formula, space group, functional, total spin moment [μB/formula unit]
KTlMnO2, Ama2, r2SCAN, 0.00